PET-OMAD-S (machine-learned potential) run on Cd2AgInS4 in Cm finished: lowest optical phonon at the zone centre (negative if imaginary) = 32.75 cm⁻¹, mean linear thermal expansion coefficient at 300 K = 3.699 10⁻⁶/K, mean Grüneisen parameter at 300 K = 0.405, heat capacity at constant pressure at 300 K = 185.60 J/(mol K), entropy at 298.15 K = 299.92 J/(mol K)